When hexagonal Yb4Mg3H14 (P-62m, no. 189) is calculated with r²SCAN (remark: has imaginary modes), the wavenumber of the most imaginary phonon mode is -119 cm⁻¹, the highest lattice vibrational frequency is 1577 cm⁻¹ and the highest zone-centre LO frequency is 1576 cm⁻¹.

When orthorhombic Hf4C3O (Cmmm, no. 65) is calculated with GGA-PBEsol, the formation enthalpy is -1.47 eV per atom.

We ran HSE on Ba2Rh2Si3Ge3 (C2) (-0.75% uniaxial strain along [001]) and found that its calculated E_gap is 0.00 eV.

When rhombohedral Mg2Zn3SSe4 (R3m, no. 160) is calculated with HSE, the calculated E_gap is 2.63 eV.

When the cubic palladium diarsenide(201) surface (Pa-3, no. 205) is calculated with r²SCAN+rVV10, the surface formation energy is 1.35 J m-2.

When Si(111) covered by Ru2Si, with segregated Ba is calculated with r²SCAN with HSE06 band edges (remark: this method failed its lab check), the barrier height Φ_Bn is 0.53 eV and the barrier height Φ_Bp is 0.58 eV.

When tetragonal Fe3Pd4Cu (P4/mmm, no. 123) is calculated with r²SCAN, the L* value is 82, the redness (a*) is 0.00, the CIELAB yellow-blue coordinate b* is 2 and the C* (CIELAB color) is 2.

We ran r²SCAN on tetragonal MoIr5Ga4 (P4/mmm, no. 123) and found that its principal EFG component V_zz at the Mo site is 2.94 ×10²¹ V/m², its asymmetry parameter η of the Mo EFG tensor is 0.00, its Mo quadrupolar coupling magnitude is 1.56 MHz and its position of the highest-frequency peak in the molybdenum NQR spectrum is 0.469 MHz.

We ran r²SCAN on trigonal NiIr2Ga3 (P-3m1, no. 164) and found that its plasma frequency is 4.47 eV, its Fermi-surface rms average of v_F is 6.44 ×10⁵ m/s, its figure of merit ρ_0λ is 17.1 ×10⁻¹⁶ Ω m², its lowest Drude plasma frequency is 3.34 eV, its Drude plasma energy (maximum over directions) is 4.93 eV and its best-axis ρλ is 13.5 ×10⁻¹⁶ Ω m².

When tetragonal Sr2CdMoO6 (I4/m, no. 87) (same cell size and shape as Sr2ZnMoO6) is calculated with HSE, the average distance from each atom to its closest neighbor is 2.019 Å and the ⟨d⟩ from the Cd site to its 6 NNs is 2.173 Å.

We ran r²SCAN on tetragonal Sr2Pd3AgZn4 (P-4m2, no. 115) and found that its B_0 is 76 GPa.

We ran PET-MAD-S 1.6 (machine-learned potential) on Li2InYSe4 (P2/m) and found that its B_0 is 43 GPa.

We ran r²SCAN+rVV10 on the rhombohedral Na4CaBi2(01-12) surface (R-3m, no. 166) and found that its surface formation energy is 0.40 J m-2.

When monoclinic La3Ag4Al2 (C2/m, no. 12) is calculated with r²SCAN, the stiffness coefficient c46 is -11.1 GPa.

When tetragonal YInWO6 (P42nm, no. 102) is calculated with r²SCAN, the ε_∞ is 4.68, the lattice contribution to the static dielectric constant is 22.5, the index of refraction (n) is 2.16, the double refraction is 0.084, the sub-bandgap reflectance is 0.135 and the electronic polarizability α_e is 15.3 Å³ per formula unit.

When melt-quenched amorphous As15S20Si9Te56 is calculated with r²SCAN with HSE06's shift (remark: a learned potential made the glass), the n(1550 nm) is 3.798.